Computed values

famatinite-type Cu3SbSe4 by r2SCAN + SOC (remark: The undoped crystal's own electrons and holes change the coefficient by 10 μV/K or more up to 10²¹ per cm³ at 300 K, up to 10²¹ at 600 K and up to 10²¹ at 900 K, and the second set's often at heavier doping and lower temperature too. Those values hang on the overlap, and on giving electrons and holes the same relaxation time. r2SCAN can close a real gap. HSE06 gives these bands no gap) -> a-axis electrical conductivity per relaxation time σ/τ of the undoped material at 300 K 68 ×10¹⁸ per Ω m s, a-axis electrical conductivity per relaxation time σ/τ of the undoped material at 600 K 71 ×10¹⁸ per Ω m s, a-axis electrical conductivity per relaxation time σ/τ of the undoped material at 900 K 77 ×10¹⁸ per Ω m s, ratio of c-axis electrical conductivity to relaxation time at 300 K without doping 42 ×10¹⁸ per Ω m s, ratio of c-axis electrical conductivity to relaxation time at 600 K without doping 43 ×10¹⁸ per Ω m s, ratio of c-axis electrical conductivity to relaxation time at 900 K without doping 47 ×10¹⁸ per Ω m s
Cu2ZnIn2S5 [Cm] by r2SCAN + SOC (remark: The undoped crystal's own electrons and holes change the coefficient by 10 μV/K or more up to 10¹⁹ per cm³ at 600 K and up to 10²⁰ at 900 K, and the second set's often at heavier doping and lower temperature too. Those values, of which some even have their sign reversed, hang on the gap, and on giving electrons and holes the same relaxation time. r2SCAN usually makes a gap too narrow. HSE06 gives these bands a gap of 1.17 eV) -> σ_3/τ (undoped, 300 K) 0.0038 ×10¹⁸ per Ω m s, σ_3/τ (undoped, 600 K) 0.18 ×10¹⁸ per Ω m s, σ_3/τ (undoped, 900 K) 0.75 ×10¹⁸ per Ω m s
Ba4Si2Te5Se3 [P1] by r2SCAN + SOC -> undoped electrical conductivity over relaxation time at 900 K 0.00022 ×10¹⁸ per Ω m s
GaInCu2Te4 [I-4] by HSE06 + SOC -> undoped electrical conductivity over relaxation time at 600 K 0.00016 ×10¹⁸ per Ω m s, undoped electrical conductivity over relaxation time at 900 K 0.0081 ×10¹⁸ per Ω m s
ScBiS3 [P21/m] by HSE06 + SOC -> electrical conductivity per relaxation time σ/τ of the undoped material in its most conductive direction at 900 K 0.0023 ×10¹⁸ per Ω m s, intrinsic conductivity per relaxation time σ/τ at 900 K along the second most conductive axis 0.0019 ×10¹⁸ per Ω m s, σ_3/τ (undoped, 900 K) 0.00043 ×10¹⁸ per Ω m s
Cu3TaTe2Se2 [Cmm2] by HSE06 + SOC -> undoped electrical conductivity over relaxation time at 900 K 0.00014 ×10¹⁸ per Ω m s
HfCuTlSe3 [Cmcm] by HSE06 + SOC -> undoped electrical conductivity over relaxation time at 600 K 0.00011 ×10¹⁸ per Ω m s, undoped electrical conductivity over relaxation time at 900 K 0.0091 ×10¹⁸ per Ω m s
orthorhombic Sr2Ge by r2SCAN + SOC (remark: The undoped crystal's own electrons and holes change the coefficient by 10 μV/K or more up to 10¹⁸ per cm³ at 600 K and up to 10¹⁹ at 900 K, and the second set's often at heavier doping and lower temperature too. Those values, of which some even have their sign reversed, hang on the gap, and on giving electrons and holes the same relaxation time. r2SCAN usually makes a gap too narrow) -> undoped electrical conductivity over relaxation time at 600 K 0.0096 ×10¹⁸ per Ω m s, undoped electrical conductivity over relaxation time at 900 K 0.15 ×10¹⁸ per Ω m s
AuCa2N [Cmcm] by HSE06 + SOC -> a-axis electrical conductivity per relaxation time σ/τ of the undoped material at 300 K 66 ×10¹⁸ per Ω m s, a-axis electrical conductivity per relaxation time σ/τ of the undoped material at 600 K 95 ×10¹⁸ per Ω m s, a-axis electrical conductivity per relaxation time σ/τ of the undoped material at 900 K 130 ×10¹⁸ per Ω m s
YbZn2As2 [P-3m1] by r2SCAN + SOC (remark: The undoped crystal's own electrons and holes change the coefficient by 10 μV/K or more up to 10²¹ per cm³ at 300 K, up to 10²¹ at 600 K and up to 10²¹ at 900 K, and the second set's often at heavier doping and lower temperature too. Those values, of which some even have their sign reversed, hang on the overlap, and on giving electrons and holes the same relaxation time. r2SCAN can close a real gap. HSE06 gives these bands a gap of 0.55 eV; The holes are so heavy that they may hop rather than move in bands, which the calculation assumes) -> a-axis electrical conductivity per relaxation time σ/τ of the undoped material at 300 K 63 ×10¹⁸ per Ω m s, a-axis electrical conductivity per relaxation time σ/τ of the undoped material at 600 K 110 ×10¹⁸ per Ω m s, a-axis electrical conductivity per relaxation time σ/τ of the undoped material at 900 K 160 ×10¹⁸ per Ω m s, ratio of c-axis electrical conductivity to relaxation time at 300 K without doping 12 ×10¹⁸ per Ω m s, ratio of c-axis electrical conductivity to relaxation time at 600 K without doping 18 ×10¹⁸ per Ω m s, ratio of c-axis electrical conductivity to relaxation time at 900 K without doping 21 ×10¹⁸ per Ω m s
ZnCd3Te4 [I-42m] by HSE06 + SOC -> undoped electrical conductivity over relaxation time at 900 K 0.00057 ×10¹⁸ per Ω m s
Sn2Mg2Ba [P4/nmm] by HSE06 + SOC -> a-axis electrical conductivity per relaxation time σ/τ of the undoped material at 300 K 290 ×10¹⁸ per Ω m s, a-axis electrical conductivity per relaxation time σ/τ of the undoped material at 600 K 290 ×10¹⁸ per Ω m s, a-axis electrical conductivity per relaxation time σ/τ of the undoped material at 900 K 290 ×10¹⁸ per Ω m s
CdCa2P2 [Cmc21] by r2SCAN + SOC -> a-axis electrical conductivity per relaxation time σ/τ of the undoped material at 900 K 0.00057 ×10¹⁸ per Ω m s, intrinsic b-axis conductivity per unit relaxation time (σ_b/τ) at T = 900 K 0.00016 ×10¹⁸ per Ω m s, ratio of c-axis electrical conductivity to relaxation time at 900 K without doping 0.00014 ×10¹⁸ per Ω m s
HfSeS [P3m1] by HSE06 + SOC -> undoped electrical conductivity over relaxation time at 900 K 0.0052 ×10¹⁸ per Ω m s
pyrite-type SiAs2 [Pa-3] by r2SCAN + SOC (remark: The undoped crystal's own electrons and holes change the coefficient by 10 μV/K or more up to 10²¹ per cm³ at 300 K, up to 10²¹ at 600 K and up to 10²¹ at 900 K, and the second set's often at heavier doping and lower temperature too. Those values hang on the overlap, and on giving electrons and holes the same relaxation time. r2SCAN can close a real gap. HSE06 gives these bands no gap) -> undoped electrical conductivity over relaxation time at 300 K 190 ×10¹⁸ per Ω m s, undoped electrical conductivity over relaxation time at 600 K 190 ×10¹⁸ per Ω m s, undoped electrical conductivity over relaxation time at 900 K 190 ×10¹⁸ per Ω m s
Sc2S3 [C2/m] by r2SCAN + SOC -> undoped electrical conductivity over relaxation time at 600 K 2.5e-05 ×10¹⁸ per Ω m s, undoped electrical conductivity over relaxation time at 900 K 0.0034 ×10¹⁸ per Ω m s
Ag5AsSe4 [P1] by HSE06 + SOC -> electrical conductivity per relaxation time σ/τ of the undoped material in its most conductive direction at 900 K 0.00082 ×10¹⁸ per Ω m s, intrinsic conductivity per relaxation time σ/τ at 900 K along the second most conductive axis 0.00057 ×10¹⁸ per Ω m s, σ_3/τ (undoped, 900 K) 0.00043 ×10¹⁸ per Ω m s
Cu2Sb [P4/nmm] by r2SCAN + SOC (remark: The undoped crystal's own electrons and holes change the coefficient by 10 μV/K or more up to 10²¹ per cm³ at 300 K, up to 10²¹ at 600 K and up to 10²¹ at 900 K, and the second set's often at heavier doping and lower temperature too. Those values hang on the overlap, and on giving electrons and holes the same relaxation time. r2SCAN can close a real gap) -> a-axis electrical conductivity per relaxation time σ/τ of the undoped material at 300 K 920 ×10¹⁸ per Ω m s, a-axis electrical conductivity per relaxation time σ/τ of the undoped material at 600 K 920 ×10¹⁸ per Ω m s, a-axis electrical conductivity per relaxation time σ/τ of the undoped material at 900 K 920 ×10¹⁸ per Ω m s, ratio of c-axis electrical conductivity to relaxation time at 300 K without doping 610 ×10¹⁸ per Ω m s, ratio of c-axis electrical conductivity to relaxation time at 600 K without doping 610 ×10¹⁸ per Ω m s, ratio of c-axis electrical conductivity to relaxation time at 900 K without doping 610 ×10¹⁸ per Ω m s
ZnCdO2 [Pmn21] by HSE06 + SOC -> a-axis electrical conductivity per relaxation time σ/τ of the undoped material at 900 K 0.00098 ×10¹⁸ per Ω m s, intrinsic b-axis conductivity per unit relaxation time (σ_b/τ) at T = 900 K 0.0011 ×10¹⁸ per Ω m s, ratio of c-axis electrical conductivity to relaxation time at 900 K without doping 0.0010 ×10¹⁸ per Ω m s
SrBaAs6 [Cm] by r2SCAN + SOC (remark: The undoped crystal's own electrons and holes change the coefficient by 10 μV/K or more up to 10²⁰ per cm³ at 300 K, up to 10²⁰ at 600 K and up to 10²⁰ at 900 K, and the second set's often at heavier doping and lower temperature too. Those values, of which some even have their sign reversed, hang on the overlap, and on giving electrons and holes the same relaxation time. r2SCAN can close a real gap. HSE06 gives these bands a gap of 0.03 eV) -> electrical conductivity per relaxation time σ/τ of the undoped material in its most conductive direction at 300 K 32 ×10¹⁸ per Ω m s, electrical conductivity per relaxation time σ/τ of the undoped material in its most conductive direction at 600 K 38 ×10¹⁸ per Ω m s, electrical conductivity per relaxation time σ/τ of the undoped material in its most conductive direction at 900 K 47 ×10¹⁸ per Ω m s, intrinsic conductivity per relaxation time σ/τ at 300 K along the second most conductive axis 13 ×10¹⁸ per Ω m s, intrinsic conductivity per relaxation time σ/τ at 600 K along the second most conductive axis 15 ×10¹⁸ per Ω m s, intrinsic conductivity per relaxation time σ/τ at 900 K along the second most conductive axis 18 ×10¹⁸ per Ω m s
BiTeSe [C2/m] by r2SCAN + SOC (remark: The undoped crystal's own electrons and holes change the coefficient by 10 μV/K or more up to 10¹⁹ per cm³ at 600 K and up to 10²⁰ at 900 K, and the second set's often at heavier doping and lower temperature too. Those values hang on the gap, and on giving electrons and holes the same relaxation time. r2SCAN usually makes a gap too narrow. HSE06 gives these bands a gap of 0.33 eV) -> σ_3/τ (undoped, 300 K) 0.0075 ×10¹⁸ per Ω m s, σ_3/τ (undoped, 600 K) 0.30 ×10¹⁸ per Ω m s, σ_3/τ (undoped, 900 K) 1.4 ×10¹⁸ per Ω m s
Al2Ca5Sb6 [Pbam] by r2SCAN + SOC (remark: The undoped crystal's own electrons and holes change the coefficient by 10 μV/K or more up to 10¹⁹ per cm³ at 600 K and up to 10²⁰ at 900 K, and the second set's often at heavier doping and lower temperature too. Those values hang on the gap, and on giving electrons and holes the same relaxation time. r2SCAN usually makes a gap too narrow. HSE06 gives these bands a gap of 0.55 eV) -> undoped electrical conductivity over relaxation time at 300 K 0.0058 ×10¹⁸ per Ω m s, undoped electrical conductivity over relaxation time at 600 K 0.36 ×10¹⁸ per Ω m s, undoped electrical conductivity over relaxation time at 900 K 1.6 ×10¹⁸ per Ω m s
MgAgAs-type NiErSb by HSE -> undoped electrical conductivity over relaxation time at 300 K 0.0017 ×10¹⁸ per Ω m s, undoped electrical conductivity over relaxation time at 600 K 0.26 ×10¹⁸ per Ω m s, undoped electrical conductivity over relaxation time at 900 K 1.7 ×10¹⁸ per Ω m s
InSbSe4 [P2/m] by r2SCAN + SOC (remark: The undoped crystal's own electrons and holes change the coefficient by 10 μV/K or more up to 10²⁰ per cm³ at 300 K, up to 10²¹ at 600 K and up to 10²¹ at 900 K, and the second set's often at heavier doping and lower temperature too. Those values, of which some even have their sign reversed, hang on the overlap, and on giving electrons and holes the same relaxation time. r2SCAN can close a real gap. HSE06 gives these bands a gap of 0.11 eV) -> undoped electrical conductivity over relaxation time at 300 K 14 ×10¹⁸ per Ω m s, undoped electrical conductivity over relaxation time at 600 K 17 ×10¹⁸ per Ω m s, undoped electrical conductivity over relaxation time at 900 K 21 ×10¹⁸ per Ω m s